Ba₂AlTaO₆ (Fm3̄m) (+1.5% strain along [001], no Poisson relaxation) was studied in HSE06+BSE, where its binding energy of the lowest direct exciton equals 0.731 eV and its refractive index at 589 nm with excitons equals 2.247.

Within G0W0+BSE, AlVO₄ (F4̄3m) (at a pressure of 3 GPa) is found to have a binding energy of the lowest direct exciton of 2.831 eV, an energy of the lowest bright exciton of 4.353 eV and a refractive index at 589 nm with excitons of 1.598.

Au₂N₂C₂SO (Pm) was studied in HSE06+BSE, where its binding energy of the lowest direct exciton equals 1.201 eV.

LaLuV₂O₈ (I4̄m2) (-2.4% (100) biaxial strain) was studied in HSE06+BSE (remark: doubtful), where its binding energy of the lowest direct exciton equals 1.098 eV, its energy of the lowest bright exciton equals 3.992 eV and its refractive index at 589 nm with excitons equals 2.162.